Computed values

## YNbO4 (yttrium orthoniobate) in I4_1/amd, No. 141, absolute temperature 300 K
r2SCAN meta-GGA results
κ_L along a: 3.2 W m⁻¹ K⁻¹
b-axis lattice thermal conductivity: 3.2 W m⁻¹ K⁻¹
phonon thermal conductivity parallel to c: 3.6 W m⁻¹ K⁻¹

## intermetallic Cu3Ag in P4/nmm, No. 129
r2SCAN meta-GGA results
density of states at the Fermi level: 0.28 per eV per atom

## CrNbSe4S in P2_1/m, No. 11
r2SCAN+rVV10 results
shear modulus: 24.0 GPa
E-modulus: 60.6 GPa
Poisson's coefficient ν: 0.26
mass density: 5.57 g/cm³
hydrostatic bulk modulus: 37.4 GPa
universal anisotropy index A^U: 1.8

## F-43m SiGe(110) on Fd-3m Si(110)
r2SCAN+rVV10 with dielectric-dependent hybrid r2SCAN band edges results
remark: not checked against measurements
VBM of SiGe relative to Si: 0.44 eV
CBM of SiGe relative to Si: 0.35 eV
lab value: the interface of Si with Si0.5Ge0.5: valence band offset = 360 meV (Si0.5Ge0.5's edge is the higher, film, strained, on unstrained Si (y = 0), error 60 meV, in situ x-ray photoemission), conduction band offset = 165 meV (Si0.5Ge0.5's edge is the higher, film, strain-symmetrized pseudomorphic superlattice, approximate, temperature-dependent I-V transport)

## C15H13BrN2O in P2_1, No. 4
r2SCAN+rVV10 results
distance to the convex hull: 230 meV/atom
cohesive energy (E_coh): 5.07 eV atom⁻¹
mass density: 1.61 g/cm³

## K6OTe2 in P-3m1, No. 164
r2SCAN+rVV10 results
principal component of the electric field gradient at the potassium site: -3.74 ×10²¹ V/m²
η of the EFG at K: 0.44
K quadrupolar coupling magnitude: 5.46 MHz
maximum potassium nuclear quadrupole resonance (NQR) frequency: 2.82 MHz
principal component of the electric field gradient at the oxygen site: 3.26 ×10²¹ V/m²
η of the EFG at O: 0.00

## Mg3Sb2 (10-11) [P-3m1] covered by Nb4AlC3 (0001) [P6_3/mmc]
r2SCAN+rVV10 results
shortest interfacial contact distance: 2.80 angstrom
interfacial dipole: 1.58 eV

## crystalline Ti3AlN4 electrode on a-ZrO2
r2SCAN with HSE06 band edges results
remark: a learned potential made the glass; doubtful
p-type Schottky barrier height: 4.301 eV